Calculated properties

Formula  Symmetry  Case  measured  Theory  Remark  Result
Ba3Fe2WO9  P63mc  -  -  r2SCAN+U  without LO-TO splitting  highest-frequency Γ mode without LO–TO splitting 805 1/cm
SrAgAl3  No. 107  -  -  r²SCAN  -  zz component of the Sr electric-field-gradient tensor in its principal axis system 3.12 ×10²¹ V/m²; ηQ(Sr) 0.00; Sr quadrupolar coupling constant CQ (absolute value) 23.0 MHz; highest Sr NQR frequency 3.84 MHz; zz component of the Ag electric-field-gradient tensor in its principal axis system -4.20 ×10²¹ V/m²; ηQ(Ag) 0.00
HfTa2Te6  C2/m  -  -  r2SCAN+rVV10  -  total spin magnetic moment with spin-orbit coupling 0.38 μB per formula unit
galena (PbS)  Fm-3m  -  band gap 0.4 eV (bulk)  HSE  -  calculated energy gap 0.80 eV
MgCoGe2O6  No. 15  -  -  r2SCAN+U  -  mass per unit volume 4.91 g/cc; formation energy with respect to competing phases 8 meV atom⁻¹
BaAuSb3  No. 11  -  -  r2SCAN+rVV10  -  average atomic basin volume of barium from Bader analysis 27.6 Å³; average atomic basin volume of gold from Bader analysis 26.6 Å³; average atomic basin volume of antimony from Bader analysis 30.7 Å³
Ca6MgNi2  No. 71  -  -  r²SCAN  -  mean Bader effective charge QB of Mg -1.98 e; mean Bader effective charge QB of Ni -1.99 e
LiSi3As3  No. 62  -  -  r2SCAN+rVV10  -  magnetization M 0.00 Bohr magnetons per atom
Ba2Mg12Ag5  R-3m  -  -  r²SCAN  -  mean Bader effective charge QB of Ba 1.02 e; mean Bader effective charge QB of Mg 0.94 e; mean Bader effective charge QB of Ag -2.66 e
P6/mmm ScB2(0001) on P21 Te2O5(001)  -  -  -  r2SCAN+rVV10 with HSE06 band edges  this method failed a lab check: a barrier's change between two metals on one substrate  n-type barrier height 0.63 eV; p-type barrier height 2.70 eV
Ni5CdP  No. 123  -  -  OFR2  -  V/N 12.0 Å³/atom
Sb2SiTe4  No. 166  -  -  r2SCAN+rVV10  -  antimony 5s occupation number per atom 1.9; occupied Sb 5s band centre relative to the VBM -9.38 eV; antimony 5p occupation number per atom 2.8; occupied Sb 5p band centre relative to the VBM -4.29 eV; silicon 3p occupation number per atom 2.2; tellurium 5s occupation number per atom 1.8
La6RuSn2  No. 189  -  -  r²SCAN  -  NN La–Ru separation 2.98 Å; NN La–Sn separation 3.37 Å
(111)-oriented Eu2RuH6 surface  No. 225  -  -  r²SCAN  -  r2SCAN molecular adsorption energy of H2 -0.10 eV
Hf3TaCN3  No. 156  -  -  PET-OMat-S (machine-learned potential)  -  incompressibility 252 GPa
Ti2Cu3Al  P63/mmc  Ga substituting for Al, 1 in 6  -  AM05  doubtful: it includes the strain energy of another functional's geometry  ΔE_sub -0.11 eV
Ir3Si5  P21/c  C on Si's site, site 4e at 0.45 0.22 0.31  -  r2SCAN with HSE06 band edges  further charges may be stable  (0/2−) CTL above the VBM 1.33 eV; (0/2−) CTL below the CBM 0.17 eV
CsErZnTe3  No. 63  -  density 5.916 g/cm³ (orthorhombic, 153 K, calculated from X-ray cell)  HSE06+D3  -  mass per unit volume 6.22 g/cc; formation energy with respect to competing phases -22 meV atom⁻¹
Ba2AsH  No. 129  -  -  PET-OMat-S (machine-learned potential)  -  heat of formation -0.84 eV atom⁻¹
MnCuAl2  P4/mmm  -  -  r²SCAN  -  magnetization M 0.00 Bohr magnetons per atom
ScSe2  No. 12  -  -  evGW0 from r2SCAN  -  Eg^dir (evGW₀) 2.31 eV
NaIrP  P4/nmm  -  -  the Boltzmann equation for a metal (on r2SCAN's electron-phonon coupling, with PBEsol's spin-orbit correction)  -  electron MFP at 300 K (r²SCAN, incl. SOC correction if any) 1.8 nm; intrinsic (phonon-limited) resistivity ρe-ph at T = 300 K (r²SCAN plus SOC correction, if any) 102.26 μΩ-cm; ρ(300 K) for 8 nm × 8 nm wire (r2SCAN, SOC-corrected where applicable) 93.4 μΩ-cm; electron mean free time in the Drude model at 300 K 3.81 fs; ρ_max/ρ_min over directions (r2SCAN, SOC-corrected where applicable) 2.63; lowest principal value of ρe-ph at 300 K from r2SCAN with any correction for spin-orbit interaction 81.11 μΩ-cm
Ta5Cr4Mn  No. 123  -  -  r²SCAN  -  magnetization M 0.00 Bohr magnetons per atom
HoNi4Al  Cmmm  (131) surface, no spin  -  r²SCAN  -  E_surf 2.00 J m⁻²